Simulation summary

Within PET-MAD, harmonic, on a structure that the potential relaxed and DFT didn't, Ga(HF2)F2 (P21/c) is found to have an edge ratio ν_high/ν_low of the lowest-lying vibrational band gap predicted by an ML potential (1 for a gapless spectrum) of 1.1, a vibrational zero-point energy calculated with a machine learning force field of 86.5 meV/atom and a S_vib (298 K, MLIP) of 117.6 J/(mol K).

Within r2SCAN meta-GGA, Si2Se3S (C2) is found to have a linear CTE α_avg (300 K) of 10.04 10⁻⁶/K, a heat-capacity-weighted average of the mode Grüneisen parameters at 300 K of 0.523, a Cp (300 K) of 130.80 J/(mol K) and a standard entropy at 298.15 K of 178.44 J/(mol K).

Gd3Mg3HgGa2 (P-62m) was studied in r2SCAN meta-GGA, where its distance to the convex hull equals 0.0 meV/atom, its E_coh equals 3.13 eV atom⁻¹, its DOS at the Fermi level equals 0.37 per eV per atom, its γ_bare equals 7.83 mJ/(mol K²), its crystal density equals 6.95 g/cc and its E_form (SOC) equals -0.553 eV atom⁻¹.

Within r2SCAN+rVV10, gallium bismuthide (GaBi) (P4/nmm, #129) is found to have a distance to the convex hull of 77 meV/atom, an E_coh of 2.71 eV atom⁻¹, a DOS at the Fermi level of 0.31 per eV per atom, a γ_bare of 1.46 mJ/(mol K²), a crystal density of 8.37 g/cc and an E_form (SOC) of 0.089 eV atom⁻¹.

amorphous Ti42N36Zr22 was studied in r2SCAN meta-GGA (remark: a learned potential made the glass), where its vibrational entropy at 300 K equals 2.63 k_B per atom and its zero-point vibrational energy equals 57.4 meV/atom.

CdSn₃Se₄ (Pm3̄m, #221) was studied in DFT (PBEsol), where its linear CTE α_avg (300 K) equals 19.72 10⁻⁶/K, its heat-capacity-weighted average of the mode Grüneisen parameters at 300 K equals 2.151, its Cp (300 K) equals 204.00 J/(mol K) and its standard entropy at 298.15 K equals 366.88 J/(mol K).

The (100) surface of Ni4ZnAl (C2/m) (7.6 Å film) was studied in PBEsol+DMFT, where its Sommerfeld coefficient equals 27.570 mJ/(mol K²).

Within r2SCAN+rVV10, BaLa₂Se₄ (I4̄2d, #122) is found to have an isochoric molar heat capacity at 50 K of 78.4 J/(mol K), an isochoric molar heat capacity at 100 K of 137.2 J/(mol K), an isochoric molar heat capacity at 200 K of 163.8 J/(mol K), an isochoric molar heat capacity at 298 K of 169.4 J/(mol K), an isochoric molar heat capacity at 600 K of 173.6 J/(mol K) and an isochoric molar heat capacity at 1000 K of 174.3 J/(mol K).

Within r2SCAN meta-GGA, Y₂Pd₅Si₂ (P4/mmm, #123) is found to have a distance to the convex hull of 0.0 meV/atom, an E_coh of 5.20 eV atom⁻¹, a DOS at the Fermi level of 0.29 per eV per atom, a γ_bare of 6.21 mJ/(mol K²) and a crystal density of 8.29 g/cc.

SrPd₂Si (Cmcm, #63) was studied in r2SCAN meta-GGA, where its distance to the convex hull equals 0.0 meV/atom, its E_coh equals 4.45 eV atom⁻¹, its DOS at the Fermi level equals 0.38 per eV per atom, its γ_bare equals 3.60 mJ/(mol K²) and its crystal density equals 6.72 g/cc.

Within harmonic phonons (r2SCAN, with PBEsol+U's Born charges), Fe₆WO₁₂ (R3̄, #148) is found to have a r2SCAN ratio of the top to the bottom of the first phonon gap (1 if gapless) of 1.17, a zero-point energy E_ZP from r2SCAN phonons of 65.8 meV/atom, a r²SCAN-calculated S_vib at 298 K of 353 J/(mol K), a C_V(298 K) from r2SCAN harmonic phonons of 367 J/(mol K) and a volumetric heat capacity at 298 K in the harmonic approximation (r2SCAN) of 3.13 MJ/(m³·K).

Within r2SCAN meta-GGA, Fe₃NiP₈ (P2/m, #10) is found to have a distance to the convex hull of 16 meV/atom, an E_coh of 4.23 eV atom⁻¹, a DOS at the Fermi level of 0.13 per eV per atom, a γ_bare of 3.6 mJ/(mol K²) and a crystal density of 5.10 g/cc.

Within r2SCAN+rVV10, SnSbAs₂ (Cm, #8) is found to have a distance to the convex hull of 30 meV/atom, an E_coh of 3.12 eV atom⁻¹, a DOS at the Fermi level of 0.39 per eV per atom, a γ_bare of 3.64 mJ/(mol K²), a crystal density of 6.57 g/cc and an E_form (SOC) of -0.019 eV atom⁻¹.

Within PBEsol+DMFT, CoPtGe (F4̄3m, #216) is found to have a Sommerfeld coefficient of 5.376 mJ/(mol K²).

Sr₂GdIrO₆ (C2/m, #12) was studied in r2SCAN meta-GGA, where its distance to the convex hull equals 5 meV/atom, its E_coh equals 5.73 eV atom⁻¹, its DOS at the Fermi level equals 0.30 per eV per atom, its γ_bare equals 7.1 mJ/(mol K²), its crystal density equals 7.36 g/cc and its E_form (SOC) equals -2.571 eV atom⁻¹.

Within r2SCAN meta-GGA, lanthanum copper oxyselenide (LaCuOSe) (P4/nmm, #129) is found to have a vib. entropy (50 K) of 20.0 J/(mol K), a vib. entropy (100 K) of 53.6 J/(mol K), a vib. entropy (200 K) of 104.8 J/(mol K), a vib. entropy (298 K) of 140.0 J/(mol K), a vib. entropy (600 K) of 206.4 J/(mol K) and a vib. entropy (1000 K) of 256.8 J/(mol K).

Within r2SCAN meta-GGA, Ga2S3 (Imm2) is found to have a vib. entropy (50 K) of 14.0 J/(mol K), a vib. entropy (100 K) of 44.0 J/(mol K), a vib. entropy (200 K) of 99.0 J/(mol K), a vib. entropy (298 K) of 140.5 J/(mol K), a vib. entropy (600 K) of 222.5 J/(mol K) and a vib. entropy (1000 K) of 284.5 J/(mol K). Measurements on Ga2S3 (Cc) find a standard entropy of 139.75 J/(mol K) (298 K).

Within r2SCAN meta-GGA, Ti₃Mn₃GeSi₂ (P6̄2m, #189) is found to have a distance to the convex hull of 26 meV/atom, an E_coh of 4.73 eV atom⁻¹, a DOS at the Fermi level of 0.41 per eV per atom, a γ_bare of 8.73 mJ/(mol K²) and a crystal density of 5.49 g/cc.

Within r2SCAN meta-GGA, BaIr4Si4 (I4/m) is found to have a distance to the convex hull of 30 meV/atom, an E_coh of 6.29 eV atom⁻¹, a DOS at the Fermi level of 0.37 per eV per atom, a γ_bare of 7.74 mJ/(mol K²), a crystal density of 10.66 g/cc and an E_form (SOC) of -0.808 eV atom⁻¹.

Within PBEsol+DMFT, La6Co2Ni (P-31m) is found to have a Sommerfeld coefficient of 17.649 mJ/(mol K²).

Ba4AuBi2 (R-3m) was studied in r2SCAN+rVV10, where its distance to the convex hull equals 62 meV/atom, its E_coh equals 3.56 eV atom⁻¹, its DOS at the Fermi level equals 0.65 per eV per atom, its γ_bare equals 10.71 mJ/(mol K²), its crystal density equals 6.73 g/cc and its E_form (SOC) equals -0.997 eV atom⁻¹.

Within r2SCAN meta-GGA, Ti₄Ni₃Zn (R3̄m, #166) is found to have a distance to the convex hull of 66 meV/atom, an E_coh of 4.57 eV atom⁻¹, a DOS at the Fermi level of 0.89 per eV per atom, a γ_bare of 16.88 mJ/(mol K²) and a crystal density of 6.48 g/cc.

Ba₆SbS₂Br₃ (C2/m, #12) was studied in r2SCAN+rVV10, where its distance to the convex hull equals 11 meV/atom, its E_coh equals 4.29 eV atom⁻¹, its DOS at the Fermi level equals 0.35 per eV per atom, its γ_bare equals 9.8 mJ/(mol K²), its crystal density equals 4.80 g/cc and its E_form (SOC) equals -2.061 eV atom⁻¹.

a Ta₂Mn(001) slab (I4/mmm, #139) (4.8 Å film) was studied in PBEsol+DMFT, where its Sommerfeld coefficient equals 28.773 mJ/(mol K²).

Within r2SCAN meta-GGA, Mn₄InGaC₂ (P6̄m2, #187) is found to have a distance to the convex hull of 28 meV/atom, an E_coh of 4.28 eV atom⁻¹, a DOS at the Fermi level of 0.36 per eV per atom, a γ_bare of 6.72 mJ/(mol K²) and a crystal density of 7.34 g/cc.

Mg3Pd2Zn3 (Cmcm) was studied in r2SCAN meta-GGA, where its distance to the convex hull equals 106 meV/atom, its E_coh equals 2.60 eV atom⁻¹, its DOS at the Fermi level equals 0.36 per eV per atom, its γ_bare equals 6.72 mJ/(mol K²) and its crystal density equals 6.10 g/cc.

Within PBEsol+DMFT, Zr₂NbIr₂ (Immm, #71) is found to have a Sommerfeld coefficient of 11.875 mJ/(mol K²).

Pt₅NiAu₄ (P4/mmm, #123) was studied in PBEsol+DMFT, where its Sommerfeld coefficient equals 40.21 mJ/(mol K²).

K₆MgBr₈ (Fm3̄m, #225) was studied in r2SCAN+rVV10, where its vib. entropy (50 K) equals 122 J/(mol K), its vib. entropy (100 K) equals 298 J/(mol K), its vib. entropy (200 K) equals 530 J/(mol K), its vib. entropy (298 K) equals 674 J/(mol K), its vib. entropy (600 K) equals 932 J/(mol K) and its vib. entropy (1000 K) equals 1122 J/(mol K).

Within PBEsol+DMFT, NiAg8 (I4/mmm) is found to have a Sommerfeld coefficient of 10.872 mJ/(mol K²).

Within r2SCAN meta-GGA, SmTiGe (P4/nmm, #129) is found to have a distance to the convex hull of 8 meV/atom, a DOS at the Fermi level of 0.61 per eV per atom, a γ_bare of 4.29 mJ/(mol K²), a crystal density of 6.81 g/cc and a net magnetisation without the 4f contribution of 1.46 μB per formula unit.

Within r2SCAN meta-GGA, Ti₈CuSn₂ (C2/m, #12) is found to have a distance to the convex hull of 55 meV/atom, an E_coh of 4.58 eV atom⁻¹, a DOS at the Fermi level of 0.63 per eV per atom, a γ_bare of 16.3 mJ/(mol K²), a crystal density of 5.92 g/cc and an E_form (SOC) of -0.227 eV atom⁻¹.